Calculated properties

Formula	Space group	System	Functional	Result	observed
rubidium lanthanum sulfide (RbLaS₂)	R3̄m	-	PBEsol, harmonic, at constant volume	harmonic Cv(298 K) from PBEsol 95.2 J/(mol K)	-
NaN3	I4/mcm	element: Na	PBEsol, harmonic	upper bound over lower bound of the lowest phononic bandgap from DFT-PBEsol (taken as 1 without a gap) 2.3; zero-point vibrational energy calculated with PBEsol 92.5 meV atom⁻¹; PBEsol vibrational entropy S_vib at 298 K 100.0 J/(mol K); average Na vibrational frequency (PBEsol) 133 cm-1; PBEsol ⟨F⟩ of Na 27 N/m	NaN3 (R-3m): standard entropy = 96.9 J/(mol K) (298.15 K)